Calculated properties

hexagonal TcMnOs6 (P-6m2), double counting: fixed, kelvin: 600 | PBEsol+DMFT at 600 K with a fixed double counting, paramagnetic | paramagnet's gap by DMFT: 0.0 eV | mass enhancement by DMFT: 1.20 | electronic heat capacity coefficient γ by DMFT, per formula unit: 16.1 mJ/(mol K²) | paramagnet's largest lasting local moment along one axis by DMFT: 0.50 μB | largest instantaneous local moment along one axis by DMFT: 2.12 μB
D03 Fe3Al | r2SCAN+DMFT at 600 K with a fixed double counting, paramagnetic | paramagnet's gap by DMFT: 0.0 eV | largest instantaneous local moment along one axis by DMFT: 2.55 μB | paramagnet's largest lasting local moment along one axis by DMFT: 2.21 μB [expt.: band gap 0 eV (metallic, no gap)]
ZrTiZnN (Cmcm) | r2SCAN+DMFT at 600 K with a fixed double counting, paramagnetic | paramagnet's gap by DMFT: 0.0 eV | mass enhancement by DMFT: 1.07
D019 Co3Pt (P63/mmc) | r2SCAN+DMFT at 600 K with a fixed double counting, paramagnetic | paramagnet's gap by DMFT: 0.0 eV | paramagnet's largest lasting local moment along one axis by DMFT: 0.84 μB
tetragonal Ti2Fe4GeSb (P4/mmm), double counting: fixed, bands: pbesol, kelvin: 600 | PBEsol+DMFT at 600 K with a fixed double counting, paramagnetic | paramagnet's gap by DMFT: 0.0 eV | mass enhancement by DMFT: 2.00 | electronic heat capacity coefficient γ by DMFT, per formula unit: 39.0 mJ/(mol K²) | paramagnet's largest lasting local moment along one axis by DMFT: 0.50 μB | largest instantaneous local moment along one axis by DMFT: 1.74 μB
cubic Co4Ni8Zn3Ga (Pm-3m), double counting: fixed, kelvin: 600 | PBEsol+DMFT at 600 K with a fixed double counting, paramagnetic | paramagnet's gap by DMFT: 0.0 eV | paramagnet's largest lasting local moment along one axis by DMFT: 1.70 μB | largest instantaneous local moment along one axis by DMFT: 1.87 μB
monoclinic CoNi3Si4 (P2_1/m) | PBEsol+DMFT at 600 K with a fixed double counting, paramagnetic | paramagnet's gap by DMFT: 0.0 eV | mass enhancement by DMFT: 1.19 | electronic heat capacity coefficient γ by DMFT, per formula unit: 5.8 mJ/(mol K²) | instantaneous local moment by DMFT: 1.322 μB | lasting local moment by DMFT: 0.08 μB
Sc4MnRuIn2 (P4/mmm), double counting: fixed, bands: pbesol, kelvin: 600 | PBEsol+DMFT at 600 K with a fixed double counting, paramagnetic | paramagnet's gap by DMFT: 0.0 eV | lasting local moment by DMFT: 3.61 μB | instantaneous local moment by DMFT: 3.72 μB
orthorhombic TiMn2GeC (Cmcm), double counting: fixed, bands: r2scan, kelvin: 600 | r2SCAN+DMFT at 600 K with a fixed double counting, paramagnetic | paramagnet's gap by DMFT: 0.0 eV | lasting local moment by DMFT: 1.48 μB | instantaneous local moment by DMFT: 2.41 μB
orthorhombic Mn5FeCo6 (Cmmm) | PBEsol+DMFT at 600 K with a fixed double counting, paramagnetic | paramagnet's gap by DMFT: 0.0 eV | largest instantaneous local moment along one axis by DMFT: 3.48 μB | paramagnet's largest lasting local moment along one axis by DMFT: 3.25 μB
monoclinic LiMgCr6GaC3 (P2/m) | PBEsol+DMFT at 600 K with a fixed double counting, paramagnetic | paramagnet's gap by DMFT: 0.0 eV | mass enhancement by DMFT: 1.44 | electronic heat capacity coefficient γ by DMFT, per formula unit: 27.5 mJ/(mol K²) | largest instantaneous local moment along one axis by DMFT: 2.07 μB | paramagnet's largest lasting local moment along one axis by DMFT: 0.57 μB
CrB-type YCo, double counting: fixed, bands: r2scan, kelvin: 600 | r2SCAN+DMFT at 600 K with a fixed double counting, paramagnetic | paramagnet's gap by DMFT: 0.0 eV | mass enhancement by DMFT: 1.32 | electronic heat capacity coefficient γ by DMFT, per formula unit: 5.6 mJ/(mol K²) | paramagnet's largest lasting local moment along one axis by DMFT: 0.20 μB | largest instantaneous local moment along one axis by DMFT: 1.42 μB
Ti2FeZn3 (P63/mmc), double counting: fixed, bands: r2scan, kelvin: 600 | r2SCAN+DMFT at 600 K with a fixed double counting, paramagnetic | paramagnet's gap by DMFT: 0.0 eV | mass enhancement by DMFT: 1.49 | electronic heat capacity coefficient γ by DMFT, per formula unit: 35.4 mJ/(mol K²) | paramagnet's largest lasting local moment along one axis by DMFT: 0.69 μB | largest instantaneous local moment along one axis by DMFT: 1.88 μB
cubic Ti3TaN (Pm-3m) | PBEsol+DMFT at 600 K with a fixed double counting, paramagnetic | paramagnet's gap by DMFT: 0.0 eV | mass enhancement by DMFT: 1.10 | electronic heat capacity coefficient γ by DMFT, per formula unit: 7.2 mJ/(mol K²) | instantaneous local moment by DMFT: 1.559 μB | lasting local moment by DMFT: 0.00 μB
tetragonal TiV4CrGa2 (P4_2/mcm), double counting: fixed, bands: pbesol, kelvin: 600 | PBEsol+DMFT at 600 K with a fixed double counting, paramagnetic | paramagnet's gap by DMFT: 0.0 eV | mass enhancement by DMFT: 1.50 | electronic heat capacity coefficient γ by DMFT, per formula unit: 48.8 mJ/(mol K²) | paramagnet's largest lasting local moment along one axis by DMFT: 1.03 μB | largest instantaneous local moment along one axis by DMFT: 2.35 μB
tetragonal Pd7RhSe4S4 (P-4), double counting: fixed, bands: pbesol, kelvin: 600 | PBEsol+DMFT at 600 K with a fixed double counting, paramagnetic | paramagnet's gap by DMFT: 0.0 eV | paramagnet's largest lasting local moment along one axis by DMFT: 0.81 μB | largest instantaneous local moment along one axis by DMFT: 1.32 μB
orthorhombic DyFeAl4 (Pmma) | r2SCAN+DMFT at 600 K with a fixed double counting, paramagnetic (remark: 4f levels left out; 4f moments left out) | paramagnet's gap by DMFT: 0.0 eV | mass enhancement by DMFT: 1.22 | electronic heat capacity coefficient γ by DMFT, per formula unit: 7.6 mJ/(mol K²) | largest instantaneous local moment along one axis by DMFT: 1.64 μB | paramagnet's largest lasting local moment along one axis by DMFT: 0.23 μB
Mn3Al2B3 (Cmcm), double counting: fixed, bands: pbesol, kelvin: 600 | PBEsol+DMFT at 600 K with a fixed double counting, paramagnetic | paramagnet's gap by DMFT: 0.0 eV | mass enhancement by DMFT: 2.17 | electronic heat capacity coefficient γ by DMFT, per formula unit: 52.5 mJ/(mol K²) | paramagnet's largest lasting local moment along one axis by DMFT: 0.91 μB | largest instantaneous local moment along one axis by DMFT: 2.07 μB
tetragonal Sc2WMn6 (I4_1/amd), double counting: fixed, bands: r2scan, kelvin: 600 | r2SCAN+DMFT at 600 K with a fixed double counting, paramagnetic | paramagnet's gap by DMFT: 0.0 eV | paramagnet's largest lasting local moment along one axis by DMFT: 0.52 μB | largest instantaneous local moment along one axis by DMFT: 2.03 μB
tetragonal La2Fe3Ga14 (I4mm), double counting: fixed, bands: r2scan, kelvin: 600 | r2SCAN+DMFT at 600 K with a fixed double counting, paramagnetic | paramagnet's gap by DMFT: 0.0 eV | paramagnet's largest lasting local moment along one axis by DMFT: 0.99 μB | largest instantaneous local moment along one axis by DMFT: 1.96 μB
HgVTe2 (P63/mmc), double counting: fixed, bands: r2scan, kelvin: 600 | r2SCAN+DMFT at 600 K with a fixed double counting, paramagnetic | paramagnet's gap by DMFT: 0.0 eV | paramagnet's largest lasting local moment along one axis by DMFT: 0.76 μB | largest instantaneous local moment along one axis by DMFT: 1.96 μB
τ-MnAl, double counting: fixed, bands: r2scan, kelvin: 600 | r2SCAN+DMFT at 600 K with a fixed double counting, paramagnetic | paramagnet's gap by DMFT: 0.0 eV | paramagnet's largest lasting local moment along one axis by DMFT: 2.36 μB | largest instantaneous local moment along one axis by DMFT: 2.82 μB
MgCo8Ru3 (P-3m1), double counting: fixed, bands: pbesol, kelvin: 600 | PBEsol+DMFT at 600 K with a fixed double counting, paramagnetic | paramagnet's gap by DMFT: 0.0 eV | mass enhancement by DMFT: 2.00 | electronic heat capacity coefficient γ by DMFT, per formula unit: 112.7 mJ/(mol K²) | paramagnet's largest lasting local moment along one axis by DMFT: 0.80 μB | largest instantaneous local moment along one axis by DMFT: 1.64 μB
tetragonal ScCoPd2 (P4/mmm), j: 0.44, double counting: fixed, bands: pbesol, kelvin: 600 | PBEsol+DMFT at 600 K with J = 0.44 eV and a fixed double counting, paramagnetic | paramagnet's gap by DMFT: 0.0 eV | mass enhancement by DMFT: 1.91 | electronic heat capacity coefficient γ by DMFT, per formula unit: 25.8 mJ/(mol K²) | paramagnet's largest lasting local moment along one axis by DMFT: 0.81 μB | largest instantaneous local moment along one axis by DMFT: 1.47 μB